Calculated properties

With r2SCAN+rVV10, we obtain for I-42d ZnSnSb2(110) on F-43m ZnTe(110) (remark: not checked against measurements) a valence band offset ΔEv (positive if lower in the substrate) of 0.72 eV and a conduction band offset ΔEc (positive if lower in the substrate) of -0.80 eV.
With r2SCAN+rVV10 with HSE06 band edges, we obtain for hexagonal ZnO(10-10) grown on monoclinic TaON(100) a valence band offset ΔEv (positive if lower in the substrate) of 0.47 eV and a conduction band offset ΔEc (positive if lower in the substrate) of -0.09 eV.